r2SCAN meta-GGA predicts that gallium orthophosphate (space group R-3) has an electron effective mass in the ab plane of 0.67 m0 and an effective electron mass in the c direction of 0.63 m0.
r²SCAN+rVV10 gives C10H16MgO14 (space group P2/m) an electron effective mass at 8° from the normal to the ab plane of 1.1 m0 and a me* (8° from [100]) of 7.0 m0.
r2SCAN meta-GGA gives Ga3Na3GeO8 (space group R-3m) an electron effective mass in the ab plane of 0.32 m0 and an effective electron mass in the c direction of 0.45 m0.
r²SCAN+rVV10 predicts that CdS (space group P63mc) has an electron effective mass in the ab plane of 0.16 m0 and an effective electron mass in the c direction of 0.16 m0. As measured, CdS (wurtzite, P63mc) has an electron mass of 0.205 m_e (in the basal plane) and an electron mass of 0.205 m_e (along c).